Task: estimate the rSCAN result for MgPdNiIn [F-43m].
Answer: average DOS within approximately ±0.2 eV of the Fermi level 0.474 states/eV per atom and average Fermi velocity 7.435 10⁵ m/s

Task: estimate the r2SCAN+rVV10 result for the 119Sn Mössbauer parameters of La₃SnTe₂ [C2/c].
Answer: δIS (Sn, rel. to CaSnO₃ or SnO₂) 1.97 mm/s, Mössbauer quadrupole splitting of tin 0.17 mm/s, EFG Vzz (Sn) -2.06 ×10²¹ V/m² and asymmetry parameter η of the Sn EFG tensor 0.06

Task: estimate the hybrid DFT (HSE06) result for a boron–vacancy defect pair (B_C–V_Si) in 4H-silicon carbide (remark: B_C–v_Si(-1) can rearrange into a lower defect; B_C–v_Si can rearrange into a lower defect).
Answer: net spin moment at charge -1 2 μ_B

Task: estimate the DFT (r2SCAN) result for SrZn₂Al₃ [P6/mmm].
Answer: imaginary part of the dielectric constant due to interband transitions at 0.5 eV 73, imaginary part of the dielectric constant due to interband transitions at 0.75 eV 54, imaginary part of the dielectric constant due to interband transitions at 1 eV 33, imaginary part of the dielectric constant due to interband transitions at 1.25 eV 21, imaginary part of the dielectric constant due to interband transitions at 1.5 eV 21 and imaginary part of the dielectric constant due to interband transitions at 2 eV 26

Q: What does hybrid DFT (HSE06) give for Sr₂P₂S₆ [P2₁/c]?
A: The computed minimum direct energy gap is 4.27 eV.

Q: What does hybrid DFT (HSE06) give for tantalum diselenide (TaSe₂) [P2₁/c] (remark: doubtful: it includes the strain energy of another functional's geometry)?
A: The formation enthalpy is -0.74 eV per atom.

Task: estimate the r2SCAN + SOC result for holes in RbAlF4 [P4/mbm] (remark: The holes are so heavy that they may hop rather than move in bands, which the calculation assumes).
Answer: Seebeck coefficient at room temperature and a carrier concentration of 1e+18 cm⁻³ 796 μV/K, Seebeck coefficient at room temperature and a carrier concentration of 1e+19 cm⁻³ 598 μV/K, Seebeck coefficient at room temperature and a carrier concentration of 1e+20 cm⁻³ 401 μV/K and Seebeck coefficient at room temperature and a carrier concentration of 1e+21 cm⁻³ 212 μV/K

Task: estimate the DFT (r2SCAN) result for Ba₂CuO₂F₂ [I4/mmm] (300 K).
Answer: lattice thermal conductivity along the a axis within a single 100 nm grain 3.7 W m⁻¹ K⁻¹, lattice thermal conductivity along the b axis within a single 100 nm grain 3.7 W m⁻¹ K⁻¹ and single-grain lattice thermal conductivity κl (c axis, 100 nm grain) 1.4 W m⁻¹ K⁻¹

Task: estimate the MACE-MPA-0 (machine-learned potential) result for NaBaLaWO₆ [F4̄3m].
Answer: atomic volume 16.1 Å³ per atom

Q: What does r2SCAN+rVV10 with HSE06 band edges give for Cmce Ba5Sb4(100) on I-4 ZnIn2Te4(100)?
A: The valence band lineup (film measured from the substrate) is 0.67 eV and the conduction band lineup (film measured from the substrate) is -0.07 eV.

Q: What does DFT (r2SCAN) give for Y₃RuCu₂ [P4/mmm] (remark: metallic, and in good metals electrons carry most of the heat)?
A: The bulk modulus divided by modulus of rigidity is 2.09, the speed of sound (longitudinal) is 4.57 km/s, the transverse acoustic velocity is 2.47 km/s, the Debye-averaged speed of sound is 2.76 km/s, the ΘD is 300 K and the κph,min is 0.71 W m⁻¹ K⁻¹.

Task: estimate the hybrid DFT (HSE06) result for Pd₆Bi₂Te [Immm].
Answer: computed band gap 0.00 eV

Q: What does DFT (r2SCAN) give for KMgAsCl₆ [P312] (same cell size and shape as KMgSbCl₆)?
A: The min. optical phonon freq. at Γ (imag. as negative) is 51.95 cm-1, the orientationally averaged electronic relative permittivity εr,∞ is 2.967, the static refractive index n(0) averaged over directions is 1.722 and the double refraction (ne − no) is -0.157.

Q: What does DFT (r2SCAN) give for Tl3Cr2PaS6 [C2/m]?
A: The Tl-6s N(EF) per eV per Tl atom is 0.039, the Tl-6p N(EF) per eV per Tl atom is 0.42, the Cr-3d N(EF) per eV per Cr atom is 0.49, the Pa-6d N(EF) per eV per Pa atom is 0.073, the Pa-5f N(EF) per eV per Pa atom is 1.28 and the S-3p N(EF) per eV per S atom is 0.065.

Q: What does r2SCAN+rVV10 give for a disordered solid solution of ZnSnAs₁.₇₉₂P₀.₂₀₈ [I4̄2d]?
A: The formation enthalpy is -0.25 eV per atom.

Task: estimate the DFT (r2SCAN) result for BaNiC₂ [Amm2] (600 K).
Answer: lattice thermal conductivity along the a axis within a single 100 nm grain 2.8 W m⁻¹ K⁻¹, lattice thermal conductivity along the b axis within a single 100 nm grain 4.3 W m⁻¹ K⁻¹ and single-grain lattice thermal conductivity κl (c axis, 100 nm grain) 4.4 W m⁻¹ K⁻¹

Q: What does r2SCAN + SOC give for electrons in cubic BAs [F-43m]?
A: The maximum power factor per unit relaxation time (PF/τ) at room temperature is 18 ×10¹⁰ W/(m K² s), the maximum power factor per unit relaxation time (PF/τ) at 600 K is 49 ×10¹⁰ W/(m K² s) and the maximum power factor per unit relaxation time (PF/τ) at 900 K is 98 ×10¹⁰ W/(m K² s).

Task: estimate the r2SCAN+rVV10 result for MoReS₃Te [Pm].
Answer: a 5.622 Å, b 3.232 Å and c lattice constant 13.19 Å

Q: What does r2SCAN+rVV10 shifted to the HSE06 gap give for Al₂Se₂BrCl [Cm]?
A: The n (λ = 589 nm, E at 46° to c) is 2.04, the refractive index n at 18° from [100] (λ = 589 nm) is 2.08 and the index of refraction for b-polarized light (589 nm) is 2.12.

Task: estimate the DFT (r2SCAN) result for indium on the germanium site in Ba₂GeAs₂ [P2₁/c] (1-in-8 replacement).
Answer: substitutional energy 0.35 eV

Q: What does DFT (r2SCAN) give for Ca6AuGa5 [Cmmm]?
A: The imaginary part of the dielectric constant due to interband transitions at 0.5 eV is 74, the imaginary part of the dielectric constant due to interband transitions at 0.75 eV is 29, the imaginary part of the dielectric constant due to interband transitions at 1 eV is 20, the imaginary part of the dielectric constant due to interband transitions at 1.25 eV is 16, the imaginary part of the dielectric constant due to interband transitions at 1.5 eV is 14 and the imaginary part of the dielectric constant due to interband transitions at 2 eV is 10.

Q: What does r2SCAN+rVV10 give for Fm-3m GeTe(100) on P42/mnm SnO2(100)?
A: The work of separation is 0.47 J/m^2, the shortest interatomic distance across the interface is 1.86 Å and the interface dipole (ID) is -1.12 eV.

Task: estimate the r2SCAN+rVV10 result for PdS₂Cl₆ [P1̄].
Answer: mean Bader atomic volume of palladium 17.9 Å3, mean Bader atomic volume of sulfur 17.8 Å3 and mean Bader atomic volume of chlorine 28.3 Å3

Q: What does EAM (force field) give for FeCoPdNi [P2/m] (biaxial ε∥ = -0.5%, (001) plane)?
A: The atomic volume is 12.2 Å³ per atom.

Q: What does hybrid DFT (HSE06) give for the hafnium self-interstitial in Hf₂ON₂ [P1]?
A: The ε(+4/+3) − Ev is 1.82 eV, the Ec − ε(+4/+3) is 1.35 eV, the ε(+3/+2) − Ev is 2.18 eV, the Ec − ε(+3/+2) is 0.99 eV, the ε(+2/+1) − Ev is 2.74 eV and the Ec − ε(+2/+1) is 0.42 eV.

Q: What does DFT (r2SCAN) give for FeTi₃S₆ [P3̄1c]?
A: The largest local spin moment inside an integration sphere is 3.38 μ_B, the average spin splitting in the highest 1 eV of occupied states is 0.023 eV, the average spin splitting in the lowest 1 eV of unoccupied states is 0.014 eV and the energy of the lowest competing magnetic order relative to the lowest altermagnetic order is 6.3 meV per magnetic atom.

Q: What does r2SCAN with HSE06 band edges give for silicon on the aluminum site in titanite-type CaAlTaO₅ (in the growth regime where the defect forms most readily) (remark: further charges may be stable)?
A: The formation energy E_f of the defect with charge +1 for a Fermi level at the top of the valence band is -4.04 eV.

Q: What does r2SCAN+U+rVV10 give for CsYMnI6 [P312]?
A: The m*_DOS (electrons) is 1.0 mₑ, the CB effective density of states at room temperature is 2.5e+19 cm⁻³, the spacing of the two lowest conduction bands in the spin channel of the CBM is 0.42 eV, the energy of the opposite-spin conduction band minimum above the CBM is 0.14 eV, the effective mass of holes is 3.9 mₑ and the density-of-states mass md* for holes is 4.6 mₑ.

Q: What does hybrid DFT (HSE06) give for valence-band holes in Sn₂WO₅ [P2₁/c]?
A: The Seebeck coefficient at room temperature and a carrier concentration of 1e+18 cm⁻³ is 687 μV/K, the Seebeck coefficient at room temperature and a carrier concentration of 1e+19 cm⁻³ is 488 μV/K, the Seebeck coefficient at room temperature and a carrier concentration of 1e+20 cm⁻³ is 291 μV/K and the Seebeck coefficient at room temperature and a carrier concentration of 1e+21 cm⁻³ is 101 μV/K.

Task: estimate the r2SCAN+U result for CuZnPdO₄ [Imma].
Answer: total magnetic moment per atom 0.00 Bohr magnetons per atom

Task: estimate the r2SCAN+rVV10 result for amorphous 66.7SiO₂·19B₂O₃·14.3MgO (remark: a learned potential made the glass).
Answer: P-wave velocity VP 5.18 km/s and transverse sound velocity vt 3.06 km/s

Q: What does r2SCAN+rVV10 give for Y₄Bi₃As [Cmmm]?
A: The bandgap calculated with spin–orbit coupling (SOC) is 0.00 eV.